First-principles data

DFT (r2SCAN) predicts that Sr8Ti7SiO24 [Pm-3m] has an E_f of -3.40 eV atom⁻¹.
r²SCAN+rVV10 predicts that SmSI [R-3m] (at 600 K) has a phonon thermal conductivity (κph) of 1.1 W/mK, an isotopically pure lattice thermal conductivity of 1.1 W/mK, a lattice thermal conductivity including grain-boundary scattering (100 nm grains) of 0.90 W/mK, a thermal diffusivity α (lattice only) of 0.85 mm²/s, a CV per unit volume of 1.25 MJ/(m³ K) and a heat-capacity-weighted anharmonic phonon linewidth as a percentage of frequency of 4.0.
MACE-MPA-0 (machine-learned potential) gives V₃C₂N [Immm, orthorhombic] a volume of 8.9 Å^3/atom.
DFT (r2SCAN) gives HgAl₂S₄ [Fd3̄m, cubic] an energy spacing of the two uppermost valence bands of 0.00 eV.
hybrid DFT (HSE06) gives a random alloy of Ti2V2O7 [P1] a computed E_gap of 2.03 eV.
DFT (r2SCAN) predicts that Ca3Ge [P21/m] has a germanium 4s occupation number per atom of 1.8, an occupied Ge 4s band center relative to the Fermi level of -8.01 eV, a germanium 4p occupation number per atom of 4.5 and an occupied Ge 4p band center relative to the Fermi level of -1.69 eV.
DFT (r2SCAN) gives the Zr₃Cu₄Si₂/GaAs(001) interface an interfacial energy of 0.35 J/m².
hybrid DFT (HSE06) gives the (101̄) surface plane of CsCeF₅ [P2₁/c, monoclinic] (terminated by 3 F, with 2 F, F, CsCeF₃, Cs₂Ce₂F₂, CsCeF₃, F, 2 F and 2 F beneath, from the bulk band edges) a surface ionization potential of 9.73 eV.
r²SCAN+rVV10 predicts that K₂CaZr(C₂O₄)₄·8H₂O [I4̄, tetragonal] has an average volume of potassium atoms by Bader partitioning of 19.5 Å³, an average volume of calcium atoms by Bader partitioning of 11.4 Å³, an average volume of zirconium atoms by Bader partitioning of 9.8 Å³, an average volume of hydrogen atoms by Bader partitioning of 2.1 Å³, an average volume of carbon atoms by Bader partitioning of 5.4 Å³ and an average volume of oxygen atoms by Bader partitioning of 17.2 Å³.
DFT-LDA predicts that Ca₂HfZrSb₄ [P2/m, monoclinic] has an electronic DOS in a window of about ±0.2 eV centered on the Fermi energy of 0.217 states/eV per atom.
DFT (r2SCAN) gives ScTa₄S₈ [P6₃/mmc, hexagonal] a mean Bader effective charge QB of Sc of 1.83 e, a mean Bader effective charge QB of Ta of 1.68 e and a mean Bader effective charge QB of S of -1.07 e.
DFT (r2SCAN) predicts that SrIn2O4 [Pnma] has an average frequency weighted by the Sr partial VDOS of 152 1/cm, an average frequency weighted by the In partial VDOS of 174 1/cm and an average frequency weighted by the O partial VDOS of 395 1/cm.
DFT (r2SCAN) predicts that Ti2V4Au3C3 [C2/c] has a Ti-site Vzz of 1.98 ×10²¹ V/m², a η of the EFG at Ti of 0.25, a Ti quadrupolar coupling magnitude of 11.8 MHz and a highest pure quadrupole resonance frequency of titanium of 2.52 MHz.
hybrid DFT (HSE06) gives EuY2Te4 [P2/m] a computed E_gap of 0.83 eV.
DFT (r2SCAN) predicts that dolomite-type MgSn(BO₃)₂ (at a temperature of 600 K) has a wavenumber below which modes carry 50% of the heat in a polycrystal with 100 nm grains of 116 1/cm and a wavenumber below which modes carry 90% of the heat in a polycrystal with 100 nm grains of 313 1/cm.
r²SCAN+rVV10 gives CrMo₂Te₄Se₂ [R3m, rhombohedral] an average volume of chromium atoms by Bader partitioning of 10.8 Å³, an average volume of molybdenum atoms by Bader partitioning of 15.9 Å³, an average volume of tellurium atoms by Bader partitioning of 29.3 Å³ and an average volume of selenium atoms by Bader partitioning of 26.5 Å³.
DFT (r2SCAN) predicts that Nb₅Ga₃B [P6₃/mcm, hexagonal] has a minimum Nb–B interatomic distance of 2.31 Å, a nearest-neighbour Nb–Nb distance of 2.66 Å and a minimum Nb–Ga interatomic distance of 2.72 Å.
DFT (r2SCAN) predicts that the (110) surface plane of antiperovskite Ca₃AuN (terminated by a half layer of Ca, with CaAuN beneath) has a work function of 2.68 eV.
DFT (r2SCAN) gives TiFeCoGa [F4̄3m, cubic] an incompressibility of 214 GPa.
r²SCAN with HSE06 band edges predicts that In vacancy in In2(CN2)3 [R-3c] has a number of unpaired spins in charge state -2 of 1 and a number of unpaired spins in charge state -3 of 0.00.
DFT (r2SCAN) predicts that NbPt₃Zn₂ [P4/mmm, tetragonal] has a DOS at the Fermi level of 0.35 per eV per atom.
r²SCAN+U predicts that Li₄Ni₃Fe(PO₄)₄ [Pm, monoclinic] has a volume of 9.9 Å^3/atom.
DFT (r2SCAN) predicts that KCaBO3 [P63/mmc] has a Ca quadrupolar coupling magnitude of 1.35 MHz, a highest pure quadrupole resonance frequency of calcium of 0.290 MHz, a B-site Vzz of 2.71 ×10²¹ V/m², a η of the EFG at B of 0.00, a B quadrupolar coupling magnitude of 2.66 MHz and a highest pure quadrupole resonance frequency of boron of 1.33 MHz.
HSE06+D3(BJ) predicts that a P substitutional on Te in Ti₃S₅Te [P3m1, trigonal] (1/4 substitution) has a ΔE_sub of 0.77 eV.
PET-MAD-S 1.6 (machine-learned potential) predicts that Pd2Te [P63/mmc] has an elastic modulus C44 of 39.99 GPa, an isotropic Poisson ratio (VRH) of 0.421, a polycrystalline longitudinal sound velocity of 3.779 km/s, an isotropic aggregate VS of 1.394 km/s and a Debye temperature derived from elastic moduli of 174.4 K.
DFT (r2SCAN) gives Ta₅Nb [Cmmm, orthorhombic] a Nb-site Vzz of 0.18 ×10²¹ V/m², a η of the EFG at Nb of 0.82, a Nb quadrupolar coupling magnitude of 1.36 MHz and a highest pure quadrupole resonance frequency of niobium of 0.214 MHz.
r²SCAN+rVV10 gives LiMn₃Se₂S₄ [P3̄m1, trigonal] a worst-axis resistivity scaling figure of merit ρ0 × λ of 56.5 ×10⁻¹⁶ Ω m² and a transport spin polarisation of 90 %.
DFT (r2SCAN) predicts that Cd₃BiClI₂ [Pm, monoclinic] has a unit-cell parameter a of 7.278 Å, a lattice parameter b of 4.861 Å, a cell length c of 7.779 Å, a density ρ of 5.070 g/cm³, a ⟨dNN⟩ of 2.765 Å and a β (conventional cell) of 96.10 °.
DFT (r2SCAN) gives the (022̄3) surface plane of Ti₂Mn₄Al₃ [P3̄m1, trigonal] a work function of 3.69 eV.
DFT (r2SCAN) predicts that Th₇Ni₃ [P6₃mc, hexagonal] has a perceptual lightness L* of 88, an a* value of 0.00, a yellowness (b*) of 4 and a CIELAB chroma of 4.
r²SCAN+rVV10 gives Sn(110) deposited on Hf(0001), coincidence cell 2 a work of interfacial separation of 2.86 J/m², a shortest nearest-neighbor distance across the interface of 2.94 Å and a Φ(Sn) − Φ(Hf) of -0.100 eV.
r²SCAN+rVV10 gives Ga2SiTe [I-42d] a density ρ of 4.80 g/cm³, an E_hull (compound itself excluded from the hull) of 28 meV per atom and a cohesive energy (E_coh) of 3.52 eV atom⁻¹.